DFT results

glassy Al2O3–HfO2–La2O3–TiO2 (42.6 mol% Al2O3, 27.9 mol% HfO2, 12.4 mol% La2O3, 17.1 mol% TiO2) by r²SCAN+rVV10 (remark: a learned potential made the glass) -> electronic dielectric constant 3.63, static dielectric constant 15.1
glassy La2O3–Sc2O3–TiO2–ZrO2 (25.2 mol% La2O3, 18.7 mol% Sc2O3, 33.1 mol% TiO2, 23 mol% ZrO2) by r²SCAN+rVV10 (remark: a learned potential made the glass) -> electronic dielectric constant 4.48, static dielectric constant 23.0
glassy Te45Ge24Si16Sb15 by r²SCAN+rVV10 (remark: a learned potential made the glass) -> electronic dielectric constant 15.2, static dielectric constant 21.9
an amorphous solid of 50.0% Na2O, 50.0% B2O3 by moles by r²SCAN+rVV10 (remark: a learned potential made the glass) -> electronic dielectric constant 2.21, static dielectric constant 6.36
glassy Se71Ge23In6 by r²SCAN+rVV10 (remark: a learned potential made the glass) -> electronic dielectric constant 6.45, static dielectric constant 9.83
glassy S54Ge46 by r²SCAN+rVV10 (remark: a learned potential made the glass) -> electronic dielectric constant 7.96, static dielectric constant 15.0
glassy Al2O3–Ta2O5 (60 mol% Al2O3, 40 mol% Ta2O5) by r²SCAN+rVV10 (remark: a learned potential made the glass) -> electronic dielectric constant 3.41, static dielectric constant 11.6
glassy SiO2–Li2O–B2O3–La2O3 (68.4 mol% SiO2, 15.1 mol% Li2O, 10.5 mol% B2O3, 5.9 mol% La2O3) by r²SCAN+rVV10 (remark: a learned potential made the glass) -> electronic dielectric constant 2.53, static dielectric constant 6.84
glassy SiO2–SrO–Na2O (61.5 mol% SiO2, 26.8 mol% SrO, 11.7 mol% Na2O) by r²SCAN+rVV10 (remark: a learned potential made the glass) -> electronic dielectric constant 2.47, static dielectric constant 7.44
glassy Ga2O3–SnO2 (41.8 mol% Ga2O3, 58.2 mol% SnO2) by r²SCAN+rVV10 (remark: a learned potential made the glass) -> electronic dielectric constant 3.95, static dielectric constant 14.0
glassy Ga2O3-ZrO2 (molar ratio 70.9:29.1) by r²SCAN+rVV10 (remark: a learned potential made the glass) -> electronic dielectric constant 3.75, static dielectric constant 14.4
glassy SnO2–Al2O3 (76.5 mol% SnO2, 23.5 mol% Al2O3) by r²SCAN+rVV10 (remark: a learned potential made the glass) -> electronic dielectric constant 3.87, static dielectric constant 13.1